Simulation summary

Calculations on In2NiPd6 (#12) with GGA-PBEsol yield a unit-cell volume (18 atoms) of 273.4 Å³.

With r2SCAN meta-GGA, we obtain for CrPt9Ta2 (#123) a unit-cell volume (12 atoms) of 185.6 Å³.

With LAK, we obtain for Mg3ZnS4 (P4/mmm) a unit-cell volume of 139.6 Å³ and a number of atoms in the cell of 8.

Calculations on N6Re3Si2W3 (#156) with r2SCAN meta-GGA yield a unit-cell volume of 158.9 Å³ and a number of atoms in the cell of 14.

With r2SCAN meta-GGA, we obtain for NTaV (#8) a unit-cell volume of 215.2 Å³ and a number of formula units Z of 6.

Calculations on ThAu2In (Fm-3m) with r2SCAN meta-GGA yield a unit-cell volume of 364.8 Å³ and a number of formula units Z of 4.

Calculations on MgO3Zr (#38) with DFT-LDA yield a unit-cell volume of 137.2 Å³ and a number of atoms in the cell of 10.

Calculations on BiZn3 (#147) with r2SCAN+rVV10 yield a unit-cell volume (Z = 20) of 1574 Å³.